Computed values

When K2TcCl6 (Fm-3m) is calculated with HSE06+D3, the heat of formation is -1.6 eV/atom.
We ran r²SCAN on SrLaTiO4 (Cmcm, No. 63) and found that its energy change from FM to the most stable non-FM ordering is -5.7 meV per magnetic atom.
We ran r2SCAN on Ge_(1−x)Si_x (x = 50%) doped with 10^19.8 cm⁻³ Ga and grown at 600 °C and found that its log₁₀ of the hole density in cm⁻³ is 19.80, its E_A − E_V is 0.0241 eV and its supersaturation (μ − μ_sat) is -0.230 eV.
We ran PBEsol, from the optical spectrum on RhGaGe (F-43m, No. 216) (wavelength: 800, thickness: 10) and found that its Drude plasma energy ħω_p is 7.11 eV.
We ran GW (G0W0 from r2SCAN) on ScF3 (Pm-3m, No. 221) (start: r²SCAN) and found that its calculated bandgap energy is 11.7 eV.
We ran GGA-PBE on NaCuTe (P4/nmm, No. 129) and found that its net magnetization is 0.0 μB per atom.
We ran r2SCAN+rVV10 on RbFe2Se2S (Cmcm, No. 63) and found that its density ρ is 4.29 g/cc, its E_compound − E_competing phases is -7 meV atom⁻¹ and its atomisation energy per atom is 4.03 eV/atom.
We ran LDA on wurtzite BP (P63mc, No. 186) (P = 1.5 GPa) and found that its calculated bandgap energy is 0.8 eV. When BP (F-43m) at ambient pressure is measured, the band gap is 2.0 eV (298 K).
When CrB-type NiB ((100) in-plane biaxial strain of -0.8%) is calculated with GGA-PBEsol, the DOS within ~0.2 eV of E_F is 0.285 states/eV per atom, the avg. Fermi velocity v_F is 4.463 10⁵ m/s, the direction-averaged Drude plasma frequency is 4.854 eV, the ρ × λ (directional average) is 11.18 10⁻¹⁶ Ω m², the E_strain is 1.197 meV atom⁻¹ and the average in-plane stress (tensile positive) is -3.276 GPa.
We ran LDA on a sheet of NbMoS4 (C2/m, No. 12) (2-layer stack) and found that its cleavage energy E_cl is 0.4 J/m².
We ran r2SCAN+rVV10 on NaBeP (P63/mmc, No. 194) and found that its calculated minimum vertical gap between the valence and conduction bands is 2.31 eV.
When Nb2OsH2 (I4/mmm, No. 139) is calculated with r²SCAN, the mean atomic volume is 11 Å³ per atom.
When LiCo2O4 (P2/m, No. 10) is calculated with r²SCAN (remark: the magnetic order is undecided), the net magnetization is 0.0 μB per atom.
When Y3Si2 (P4/mbm, No. 127) is calculated with GGA-PBE, the mean atomic volume is 24 Å³ per atom.
We ran GGA-PBE on Rb2PtF6 (P-3m1, No. 164) (shear strain of +1.5% between the [11-20] and [1-100] directions) and found that its static k value is 7.
We ran r2SCAN+D4 on Si2(CN2)N2 (Aea2, No. 41) and found that its heat of formation is -0.8 eV/atom.